- cryolite (sodium hexafluoroaluminate): r2SCAN VB1–VB2 splitting 0.00 eV
- triclinic C12H17BrO2 in P-1, No. 2: r²SCAN+rVV10 VB1–VB2 splitting 0.11 eV
- monoclinic C5H2Cl3N in P2_1/c, No. 14: r²SCAN+rVV10 VB1–VB2 splitting 0.00 eV
- triclinic Lu3CuO6 in P-1, No. 2: r2SCAN VB1–VB2 splitting 0.35 eV
- orthorhombic PbDyCuSe3 in Pnma, No. 62: r2SCAN VB1–VB2 splitting 0.00 eV
- trigonal KScGeCl6 in P-31c, No. 163: r²SCAN+rVV10 VB1–VB2 splitting 0.00 eV
- tetragonal BiOSe in I4/mmm, No. 139: r2SCAN VB1–VB2 splitting 0.17 eV
- K2MgThTe4 in P2/m: r²SCAN+rVV10 VB1–VB2 splitting 0.12 eV
- orthorhombic CsCuBeS2 in Cmme, No. 67: r2SCAN VB1–VB2 splitting 1.02 eV
- monoclinic BaLaAs2S6 in P2_1/c, No. 14: r²SCAN+rVV10 VB1–VB2 splitting 0.00 eV
- Rb2PtPo2 in Immm: r²SCAN+rVV10 VB1–VB2 splitting 0.00 eV
- TiMnCoSi in F-43m: r2SCAN VB1–VB2 splitting 0.00 eV
- Rb3DySc2Te6 in C2/m: r²SCAN+rVV10 VB1–VB2 splitting 0.00 eV
- SrSn4Se6 in P1: r²SCAN+rVV10 VB1–VB2 splitting 0.25 eV
- rhombohedral Tl2Zr3OF12 in R-3m, No. 166: r2SCAN VB1–VB2 splitting 0.38 eV
- monoclinic Na3La2HoSe6 in C2/m, No. 12: r²SCAN+rVV10 VB1–VB2 splitting 0.00 eV
- rhombohedral CaSc2ZrO6 in R3, No. 146: r2SCAN VB1–VB2 splitting 0.06 eV
- triclinic C17H11NO4 in P-1, No. 2: r²SCAN+rVV10 VB1–VB2 splitting 0.08 eV
- rhombohedral RbTl2TmI6 in R3, No. 146: r²SCAN+rVV10 VB1–VB2 splitting 0.19 eV
- monoclinic C15H11FO in Cc, No. 9: r²SCAN+rVV10 VB1–VB2 splitting 0.00 eV
- BaBe(PO4)F in Cc: r2SCAN VB1–VB2 splitting 0.00 eV
- LiLaPaN3 in Cmcm: r2SCAN VB1–VB2 splitting 0.00 eV
- tetragonal MgZnGeO4 in P4_122, No. 91: r2SCAN VB1–VB2 splitting 0.02 eV
- monoclinic Na6Si2Se7 in C2/c, No. 15: r²SCAN+rVV10 VB1–VB2 splitting 0.00 eV